Computed values

| Formula | Space group | System | Theory | Result | measured |
|---|---|---|---|---|---|
| MoZnO2 | P42/mmc | temperature: 300 | Boltzmann equation in PET-OMat, on a structure that the potential relaxed and DFT didn't | orientationally averaged κ_ph at T = 300 K from the BTE with MLIP force constants 24.50 W m-1 K-1; largest eigenvalue of the κ_l tensor at 300 K (MLIP + BTE) 27.48 W m-1 K-1; LTC in the most thermally resistive direction at 300 K from the phonon Boltzmann equation with MLIP force constants 18.55 W m-1 K-1; max/min LTC anisotropy at 300 K (MLIP-BTE) 1.48; directionally averaged lattice thermal conductivity κ_L of the isotopically pure crystal at 300 K from the phonon BTE with an ML potential 27.59 W m-1 K-1; mean relative phonon linewidth at 300 K (BTE, machine-learning potential) 0.63 % | - |
| Ga2Zn9Mg3 | Immm | - | r2SCAN | Zn–Zn nearest-neighbor distance 2.48 angstrom; minimum Zn–Ga interatomic distance 2.57 angstrom; minimum Mg–Zn interatomic distance 2.82 angstrom | - |
| BaMoP2O8 | P-3 | - | r2SCAN+U | conduction-band density-of-states effective mass 3.9 mₑ; conduction-band effective DOS at 300 K 1.9e+20 cm⁻³; energy of the next same-spin conduction band above the lowest conduction band 3.27 eV; energy of the opposite-spin conduction band minimum above the CBM 1.23 eV; hole eff. mass 4.4 mₑ; m_dh* 5.9 mₑ | - |
| Ti2MgO5 | Cmcm | temperature: 300 | Boltzmann equation in PET-MAD, on a structure that the potential relaxed and DFT didn't | orientationally averaged κ_ph at T = 300 K from the BTE with MLIP force constants 8.01 W m-1 K-1; largest eigenvalue of the κ_l tensor at 300 K (MLIP + BTE) 9.73 W m-1 K-1; LTC in the most thermally resistive direction at 300 K from the phonon Boltzmann equation with MLIP force constants 6.66 W m-1 K-1; max/min LTC anisotropy at 300 K (MLIP-BTE) 1.46; directionally averaged lattice thermal conductivity κ_L of the isotopically pure crystal at 300 K from the phonon BTE with an ML potential 8.04 W m-1 K-1; mean relative phonon linewidth at 300 K (BTE, machine-learning potential) 3.48 % | - |
| F-43m InP(110) on Fm-3m ZrO2(110) | - | - | r2SCAN+rVV10 with HSE06 band edges | hole barrier from InP into ZrO2 2.68 eV; electron barrier from ZrO2 into InP -0.93 eV | - |
| Tl2LiRb3F9 | P-3m1 | - | r2SCAN | optical reflectivity R at 450 nm 3 %; optical reflectivity R at 550 nm 5 %; optical reflectivity R at 633 nm 9 %; optical reflectivity R at 650 nm 9 % | - |
| ZnSr2Ba2 | I4/mmm | - | r2SCAN | enthalpy of formation -0.08 eV per atom | - |
| NaMn2GaSe4 | Pmn21 | - | r2SCAN | ⟨μ_spin(Mn)⟩ including induced moments 4.89 Bohr magnetons | - |
| C10H16FeN6O2 | Cc | - | r2SCAN+rVV10 | avg. Bader vol. (Fe) 11.4 Å³; avg. Bader vol. (C) 10.0 Å³; avg. Bader vol. (O) 17.0 Å³; avg. Bader vol. (N) 11.7 Å³; avg. Bader vol. (H) 6.3 Å³ | - |
| Sr0.5Ca0.5HfO3/LaAl0.25Sc0.75O3 heterojunction grown on Sr0.5Ca0.5HfO3(001) | - | - | a dielectric-dependent hybrid+SOC | hole barrier from Sr0.5Ca0.5HfO3 into LaAl0.25Sc0.75O3 -0.470 eV; calculated E_g(Sr0.5Ca0.5HfO3) 6.492 eV; calculated E_g(LaAl0.25Sc0.75O3) 6.241 eV | - |
| ZrCl4 | Pca21 | - | r2SCAN+rVV10 | G-modulus 8.0 GPa; Young modulus 20.1 GPa; Poisson's ratio 0.25; density 2.85 g/cm3; B 12.8 GPa; universal anisotropy 0.97 | ZrCl4 (phase not stated): density 2.8 g/cm³ (monoclinic) |
| BeSeO3·H2O | P212121 | Cu on the Be site | HSE06 | triple acceptor level (2-/3-) above E_v 5.99 eV | - |
| Pd3Bi2Sb2 | C2/m | - | r2SCAN | DOS at E_F with SOC 0.44 per eV per atom | - |
| VSrF6 (10-1) | P-1 | F-terminated, with F and F beneath, from the bulk band edges | r2SCAN+U | conduction band minimum below the vacuum level 5.93 eV | - |
| Nb2PS10 | P21212 | Br on the S site, site 4c at 0.19 0.72 0.07 | r2SCAN+rVV10 with HSE06 band edges | no. of unpaired e⁻ (charge +1) 0.00; no. of unpaired e⁻ (charge 0) 1; no. of unpaired e⁻ (charge -1) 0.00 | - |
| fluorite-type Al2Au | - | - | r2SCAN | one-dimensional r.m.s. amplitude of vibration of gold atoms at 298 K 0.077 angstrom; one-dimensional r.m.s. amplitude of vibration of aluminum atoms at 298 K 0.085 angstrom | - |